MoRu3Ge2 (P4/mmm) | PET-OMAD-S (machine-learned potential) | conventional cell volume 82.20 Å³ | number of atoms in the cell 6
delafossite InCuO₂ (#166) | PBEsol | volume of the conventional unit cell (hexagonal axes, 12 atoms) 162.5 Å³
AcZnGeH (#156) | r2SCAN | volume of the conventional unit cell 76.28 Å³ | number of formula units Z 1 | volume per atom 19.07 Å³
Bi₃Y₂LuO₉ (#157) | SevenNet-0 (machine-learned potential) | cell volume 219.5 Å³ | number of atoms in the cell 15
Mg₂Cd₂S₃Te (#160) | AM05 | unit cell volume (hexagonal axes) 643.9 Å³ | number of formula units Z 3
WS₂ (#205) | r2SCAN+rVV10 | conventional cell volume 204.0 Å³ | number of formula units Z 4
C14H24CoN2O15As4 (C2/c) | r2SCAN+rVV10 | unit cell volume 2394 Å³ | number of atoms in the cell 240
Li₂CdSnBr₆ (#146) | PBEsol | unit cell volume (hexagonal axes) 801.0 Å³ | number of formula units Z 3
LaZnGa (#44) | r2SCAN | unit cell volume (Z = 4) 270.0 Å³
TiSiO₄ (#14) | r2SCAN | unit cell volume (Z = 2) 108.4 Å³
Ca₃AgAu₂ (#65) | r2SCAN | cell volume V (12 atoms) 287.4 Å³ | volume per atom 23.95 Å³
TiGeO4 (Cmmm) | PBEsol | cell volume V (Z = 2) 119.1 Å³ | volume per atom 9.928 Å³
BaInCu₂ (#160) | WC | unit cell volume (hexagonal axes) 289.7 Å³ | number of formula units Z 3
LaZn (#221) | r2SCAN | unit cell volume (2 atoms) 52.97 Å³
TaNbNi (#46) | HSE06 | unit-cell volume (Z = 4) 185.2 Å³
Na₂(BF₄)(BH₄) (#156) | r2SCAN | conventional cell volume (12 atoms) 142.8 Å³
RuAsSe (P21/c) | r2SCAN+rVV10 | unit-cell volume 209.9 Å³ | number of atoms in the cell 12
Ga₂PAs (#156) | SevenNet-0 (machine-learned potential) | cell volume 88.82 Å³ | number of formula units Z 1
Ba2TiPbO6 (Amm2) | SevenNet-l3i5 (machine-learned potential) | cell volume V 305.3 Å³ | number of atoms in the cell 20
double perovskite Ba₂ZnWO₆ | r2SCAN | cell volume V 537.2 Å³ | number of formula units Z 4
RbLiGeF₆ (#149) | PBEsol+D3 | unit cell volume 135.1 Å³ | number of formula units Z 1 | volume per atom 15.01 Å³
Pt3PdS8 (R-3m) | BEEF-vdW | cell volume V (hexagonal axes) 788.5 Å³ | number of atoms in the cell 36
SiBr₃ (#148) | vdW-DF2 | cell volume (hexagonal axes, Z = 6) 826.7 Å³
Sn₂SeSO₁₀ (#5) | WC | unit cell volume (28 atoms) 389.3 Å³